At the r2SCAN+rVV10 with HSE06 band edges level, Sc on Mg's site in Mg3Sb2 (P-3m1) (site 1a at 0 0 0) shows a number of unpaired electrons in the +1 charge state of 0.00 and a number of unpaired electrons in the 0 charge state of 1.

At the r2SCAN with HSE06 band edges level, H vacancy in LiZn(CO3)(OH) (Pmn21) shows a number of unpaired electrons in the +1 charge state of 0.00, a number of unpaired electrons in the 0 charge state of 1 and a number of unpaired electrons in the -1 charge state of 0.00.

According to r2SCAN+rVV10 with HSE06 band edges, F at the Se position in orthorhombic SiSe₂ has a number of unpaired electrons in the +1 charge state of 0.00, a number of unpaired electrons in the 0 charge state of 1 and a number of unpaired electrons in the -1 charge state of 0.00.

At the r2SCAN with HSE06 band edges level, the O vacancy in Bi₂Mg₄O₉ (P3̄c1) (at (x, y, z) = (0.03, 0.37, 0.92), Wyckoff 12g) (remark: further charges may be stable) shows a number of unpaired electrons in the +2 charge state of 0.00, a number of unpaired electrons in the +1 charge state of 1 and a number of unpaired electrons in the 0 charge state of 0.00.

According to r2SCAN with HSE06 band edges, the Se self-interstitial in Sc₂SeS₂ (Immm) (remark: further charges may be stable) has a number of unpaired electrons in the +4 charge state of 0.00, a number of unpaired electrons in the +3 charge state of 1, a number of unpaired electrons in the 0 charge state of 0.00, a number of unpaired electrons in the -1 charge state of 1 and a number of unpaired electrons in the -2 charge state of 0.00.

At the r2SCAN with HSE06 band edges level, P at the Si position in K₃ErSi₃O₈(OH)₂ (Pnma) (Wyckoff 8d, x = 0.1, y = 0.6, z = 0.91) shows a number of unpaired electrons in the +1 charge state of 0.00, a number of unpaired electrons in the 0 charge state of 1 and a number of unpaired electrons in the -1 charge state of 0.00.

According to r2SCAN with HSE06 band edges, F on O's site in reidite (ZrSiO4) (I41/a) (remark: further charges may be stable) has a number of unpaired electrons in the +1 charge state of 0.00 and a number of unpaired electrons in the 0 charge state of 1.

According to r2SCAN+rVV10 with HSE06 band edges, O at the N position in h-BN (remark: further charges may be stable; The perfect crystal gains by a distortion that a defect or a carrier set off in another calculation, so it is probably unstable at 0 K, and these numbers are for the undistorted form) has a number of unpaired electrons in the +1 charge state of 0.00 and a number of unpaired electrons in the 0 charge state of 1.